Computed values

| compound | symmetry | method | result |
|---|---|---|---|
| CuFe5 | #65 | r²SCAN+SOC | Cu orbital magnetic moment (spin quantization axis along a) 0.015 μB |
| Ti2MnFe3 | P63/mmc | r²SCAN+SOC | orbital magnetic moment of titanium with spins along c -0.012 μB |
| Na3CoCr3S8 | R-3m | r²SCAN+SOC | orbital magnetic moment of cobalt with spins along c -0.014 μB; Co orbital magnetic moment (spin quantization axis along a) -0.010 μB |
| NaFeNbS3 | P21/m | r²SCAN+SOC | orbital magnetic moment of iron with spins along the b axis 0.045 μB; orbital magnetic moment of niobium with spins along the b axis -0.024 μB; orbital moment of Fe with magnetisation in the [1 0 −0.04] direction 0.041 μB; orbital moment of Nb with magnetisation in the [1 0 −0.04] direction -0.022 μB |
| MnZrTe3 | P21/m | r²SCAN+SOC | orbital moment of Zr with magnetisation in the [0.16 0 1] direction -0.001 μB; orbital magnetic moment of zirconium with spins along the b axis -0.003 μB |
| FeV3Zr2 | #194 | r²SCAN+SOC | orbital magnetic moment of zirconium with spins along c 0.000 μB; orbital magnetic moment of vanadium with spins along c -0.013 μB; Zr orbital magnetic moment (spin quantization axis along a) -0.003 μB |
| GaSe4Te4V4 | #216 | r²SCAN+SOC | Te orbital magnetic moment (spin quantization axis along a) 0.004 μB; Se orbital magnetic moment (spin quantization axis along a) 0.005 μB |
| Cr3S8Sn | #166 | r²SCAN+SOC | orbital magnetic moment of tin with spins along c -0.001 μB; Sn orbital magnetic moment (spin quantization axis along a) -0.002 μB |
| Nb2FePd | P4/mmm | r²SCAN+SOC | orbital magnetic moment of niobium with spins along c -0.003 μB; orbital magnetic moment of iron with spins along c 0.041 μB; orbital magnetic moment of palladium with spins along c -0.001 μB; Nb orbital magnetic moment (spin quantization axis along a) -0.003 μB; Fe orbital magnetic moment (spin quantization axis along a) 0.038 μB; Pd orbital magnetic moment (spin quantization axis along a) 0.007 μB |
| Ba2FeN2 | #12 | r²SCAN+SOC | orbital moment of Fe with magnetisation in the [1 0 −0.57] direction 0.037 μB; orbital moment of Fe with magnetisation in the [0.51 0 1] direction 0.040 μB |
| B6Co12Y | #166 | r²SCAN+SOC | orbital magnetic moment of yttrium with spins along c -0.001 μB |
| Na2CrH2F8 | C2/m | r²SCAN+SOC | orbital magnetic moment of chromium with spins along the b axis -0.045 μB |
| CoFeInTa | #216 | r²SCAN+SOC | orbital magnetic moment of iron with spins along c 0.058 μB; orbital magnetic moment of cobalt with spins along c 0.083 μB; Fe orbital magnetic moment (spin quantization axis along a) 0.058 μB; Co orbital magnetic moment (spin quantization axis along a) 0.080 μB |
| CoRu4Sc5 | #123 | r²SCAN+SOC | orbital magnetic moment of cobalt with spins along c 0.040 μB; Co orbital magnetic moment (spin quantization axis along a) 0.044 μB |
| InVCl4 | C2/c | r²SCAN+SOC | orbital magnetic moment of vanadium with spins along the b axis -0.038 μB |
| PbVI4 | C2/m | r²SCAN+SOC | orbital magnetic moment of lead with spins along the b axis -0.003 μB; orbital magnetic moment of vanadium with spins along the b axis 0.011 μB |